Calculated properties

With PBEsol+U+D3(BJ), we obtain for double perovskite Cs2NaScCl6 (space group Fm-3m) a shear modulus (Hill average) of 15.42 GPa, a Young's modulus (Hill average) of 38.79 GPa, an elastic constant C11 of 55.18 GPa, an elastic constant C12 of 12.43 GPa and an elastic constant C44 of 12.36 GPa.

With r²SCAN, we obtain for the BaMg$_{3}$(10$\bar{1}$1) surface (space group P6$_{3}$/mmc, #194) (8.2 Å thick film) a mean distance to the nearest neighbour of 3.191 Å, a distance between the film's outermost nuclei of 6.345 Å and a shortest distance between two atoms of 2.947 Å.

With HSE06, we obtain for electrons in PrAgSn (space group P63mc) a highest power factor over relaxation time (300 K) of 3.0 ×10¹⁰ W/(m K² s), a highest power factor over relaxation time (600 K) of 10 ×10¹⁰ W/(m K² s) and a highest power factor over relaxation time (900 K) of 16 ×10¹⁰ W/(m K² s).

With r²SCAN, we obtain for Y$_{2}$Pd$_{3}$PtAl$_{4}$ (space group P$\bar{4}$m2, #115) a mean Bader basin volume (Y) of 16.0 Å³, a mean Bader basin volume (Pd) of 29.4 Å³, a mean Bader basin volume (Pt) of 28.9 Å³ and a mean Bader basin volume (Al) of 8.6 Å³.